Computed values

[r²SCAN] Heusler Rh2MnSn (Fm-3m): net magnetic moment = 5.03 μB/formula unit
[B3LYP] pyrite-type MnTe2 (remark: in its own antiferromagnetic order): magnetic moment = 0.00 μB/formula unit
[r2SCAN-L] Pd2Pt3Ni2 (I4mm) (remark: another spin order may be lower): magnetic moment = 2.33 μB/formula unit
[GGA-PBEsol] Ca6AlFeO2 (Fm-3m) (remark: doubtful; another spin order may be lower): total magnetic moment = 1.34 μB/formula unit
[HSE03] Co3Zn2O8 (P6_3mc) (remark: other calculations of this phase find no net moment): total spin moment = 3.00 μB per formula unit
[vdW-DF-cx] Sr2Cu3O5 (Cmmm): net magnetic moment per f.u. = 0.00 Bohr magnetons
[v2-sregTM] GdPdAl (Pnma) (remark: other calculations of this phase find no net moment): total magnetic moment = 7.23 μB per formula unit
[r²SCAN] SrSiO2(OH)2 (P2_12_12_1): net moment per formula unit = 0.00 μB
[r²SCAN] CdZn2Te3 (Cc): magnetic moment = 0.00 μB/formula unit
[LDA+SOC] VCo (P4/nmm) (remark: another spin order may be lower): net moment = 0.71 μB/formula unit
[r2SCAN+U] Nb7V8AsO32 (P1) (remark: the magnetic order is undecided): total spin moment per formula unit = 8.00 μB
[r2SCAN+D4] GaSiAsSe (P-6m2): net magnetic moment = 0.00 μB/formula unit
[r2SCAN+rVV10] TlAgHgTeSe (Pnma): net magnetic moment per f.u. = 0.00 Bohr magnetons
[r2SCAN+rVV10] Ba2Ca2Zn (I4/mmm): total magnetic moment = 0.38 μB/formula unit
[r2SCAN+U+rVV10] Li2MnBr6 (P-31m): magnetic moment per formula unit = 3.00 μB
[r²SCAN] Sr3Ga3Ge2SbO14 (P321): net magnetic moment = 0.00 μB/formula unit